ZrGa2 contact on AlGaN2(0001) by r2SCAN with HSE06 band edges (remark: this method failed its lab check) -> φBn 1.54 eV, φBp 2.64 eV
tetragonal GaBSi4As2 (space group No. 82) by PET-MAD-S 1.6 (machine-learned potential) -> enthalpy of formation 0.00 eV per atom